| Crystal | Theory | Unit cell volume [Å³] | Number of atoms in the cell |
|---|---|---|---|
| iridium (Ir) | GFN1-xTB (tight binding) | 60.96 | 4 |